Calculated properties

formula; space group; case; method; remark; result
ZnIn8Sn2; C2/m; -; DFT (r2SCAN); -; "C_abs/V of a small sphere in water (400–700 nm) 4.2 μm²/μm³; C_abs/V of a small sphere in water (700–1350 nm) 1.2 μm²/μm³"
AlB4N4P; R3m; +3.6% shear strain between [11-20] and [1-100]; DFT (r2SCAN); -; "mean density of states in a window of roughly ±0.2 eV centred on EF 0.024 states/eV per atom; strain energy 5.482 meV atom⁻¹; τ 6.185 GPa"
H3TeSBr3; P1; -; r2SCAN+rVV10; -; "average Bader volume per H atom 5.0 Å^3; average Bader volume per Te atom 31.8 Å^3; average Bader volume per S atom 25.2 Å^3; average Bader volume per Br atom 36.7 Å^3"
Hg3Si4O8; R-3m; -; hybrid DFT (HSE06); -; volume 22.8 A^3/atom
La-Ru-Al compound LaRu2Al5; Immm; -; DFT (r2SCAN); metallic, and in good metals electrons carry most of the heat; "ratio of bulk modulus to shear modulus 2.38; longitudinal sound velocity 5.15 km s⁻¹; S-wave velocity VS 2.67 km s⁻¹; average speed of sound 2.99 km s⁻¹; characteristic Debye temperature Θ 339 K; κph,min 0.84 W/m-K"
Mo-Al compound Mo3Al2; P4/mbm; -; LAK; -; mean density of states in a window of roughly ±0.2 eV centred on EF 0.725 states/eV per atom
tin arsenide Sn3As4; P-43m; -; r2SCAN+rVV10; -; "elastic stiffness C11 68.1 GPa; elastic stiffness C12 33.2 GPa; elastic stiffness C44 34.2 GPa"
lithium strontium sulfide Li2SrS2; Pnma; -; DFT (r2SCAN); -; bulk modulus B 47 GPa